With r2SCAN, we obtain for InBa$_2$O$_3$F (#129) a wavenumber ν̃ of the most intense IR line of 259 cm^-1, an IR intensity of the most intense mode of 1114 km/mol, a sum of IR intensities of 3844 km/mol and a max. polar LO freq. of 633 cm^-1.
Calculations on bismuth dioxide (BiO$_2$) (#52) with r2SCAN yield a wavenumber ν̃ of the most intense IR line of 548 cm^-1, an IR intensity of the most intense mode of 498 km/mol, a sum of IR intensities of 2986 km/mol and a max. polar LO freq. of 651 cm^-1.